HSE06 predicts that SrCa2SbN (space group P4/mmm) has a calculated Eg^dir of 0.95 eV, a calculated electronic band gap Eg with SOC included of 0.86 eV and a calculated minimum direct band gap with spin-orbit coupling of 0.86 eV.
HSE06 gives Cs3NaAu2P2 (space group Pm) a calculated Eg^dir of 1.35 eV, a calculated electronic band gap Eg with SOC included of 1.23 eV and a calculated minimum direct band gap with spin-orbit coupling of 1.31 eV.
HSE06 gives Ca2BiInO6 (space group P21/c) a calculated Eg^dir of 2.58 eV, a calculated electronic band gap Eg with SOC included of 2.58 eV and a calculated minimum direct band gap with spin-orbit coupling of 2.58 eV.
HSE06 predicts that AgHP2O6 (space group C2/c) has a calculated Eg^dir of 4.33 eV and a calculated electronic band gap Eg with SOC included of 4.01 eV.
HSE06 predicts that GdY2SbO7 (space group Cmcm) has a calculated Eg^dir of 5.15 eV and a calculated electronic band gap Eg with SOC included of 4.89 eV. When GdY2SbO7 (pyrochlore, Fd-3m) is measured, the optical gap is 2.44 eV.
HSE06 gives Zn3Ru8Te19 (space group Pmn21) a calculated Eg^dir of 1.24 eV.
HSE06 gives Li2SrSnSe4 (space group I-42m) a calculated Eg^dir of 2.61 eV, a calculated electronic band gap Eg with SOC included of 2.60 eV and a calculated minimum direct band gap with spin-orbit coupling of 2.60 eV.
HSE06 predicts that LiCuSe2 (space group P21/c) has a calculated Eg^dir of 1.55 eV and a calculated electronic band gap Eg with SOC included of 1.30 eV.